Simulation summary

When Rb$_{2}$O (P4$_{2}$/mnm, #136) is calculated with OFR2, the unit cell volume is 178.3 Å³ and the number of atoms in the cell is 6.
When Pt$_{2}$Mo (Immm, #71) is calculated with MS-PBEl, the unit cell volume (Z = 2) is 89.12 Å³.
We ran DFT-r2SCAN on Ti$_{4}$YN$_{5}$ (R$\bar{3}$m, #166) and found that its unit cell volume (hexagonal axes, 30 atoms) is 309.6 Å³.
We ran PET-OMAD-S (machine-learned potential) on Zn$_{3}$PtY$_{3}$Si$_{2}$ (P$\bar{6}$2m, #189) and found that its volume of the unit cell (9 atoms) is 167.3 Å³ and its volume per atom is 18.59 Å³.
When CoIrTa$_{4}$ (P4/mcc, #124) is calculated with DFT-r2SCAN, the cell volume is 196.1 Å³ and the number of formula units Z is 2.
We ran DFT-PBE on ZnCd$_{2}$Se$_{3}$ (I$\bar{4}$m2, #119) and found that its unit cell volume (12 atoms) is 329.6 Å³ and its volume per atom is 27.46 Å³.
We ran MACE-MPA-0 (machine-learned potential) on Al$_{2}$Cu$_{3}$ (C2/m, #12) and found that its conventional cell volume (10 atoms) is 129.7 Å³.
We ran DFT-r2SCAN on CdAl$_{2}$Mg$_{2}$S$_{6}$ (C2/m, #12) and found that its cell volume is 406.9 Å³ and its number of formula units Z is 2.
We ran PET-MAD-S 1.6 (machine-learned potential) on In$_{3}$NaSb$_{2}$Te$_{2}$ (P$\bar{4}$m2, #115) and found that its unit cell volume is 293.5 Å³ and its number of formula units Z is 1.
We ran DFT-HSE06 on Sc5Ge3 (P63/mcm) and found that its cell volume V is 321.2 Å³ and its number of atoms in the cell is 16.
We ran DFT-r2SCAN on WPaCsO$_{6}$ (Imma, #74) and found that its volume of the conventional unit cell is 641.2 Å³ and its number of atoms in the cell is 36.
When YOF (R-3m) is calculated with r2SCAN+rVV10, the volume of the unit cell (hexagonal axes) is 254.9 Å³ and the number of atoms in the cell is 18.
When WHg$_{2}$MgN$_{4}$ (I$\bar{4}$2m, #121) is calculated with PET-MAD-S 1.6 (machine-learned potential), the cell volume is 240.2 Å³, the number of atoms in the cell is 16 and the volume per atom is 15.01 Å³.
When Sn$_{5}$Hf$_{3}$B$_{4}$N$_{4}$ (Cm, #8) is calculated with DFT-PBEsol, the unit cell volume (32 atoms) is 500.2 Å³.
When CdSnTe3 (R3m) is calculated with PET-OMat-S (machine-learned potential), the cell volume (hexagonal axes) is 461.8 Å³ and the number of formula units Z is 3.
When Zr$_{4}$HfO (C2/c, #15) is calculated with r2SCAN+rVV10, the volume of the conventional unit cell is 469.2 Å³, the number of atoms in the cell is 24 and the volume per atom is 19.55 Å³.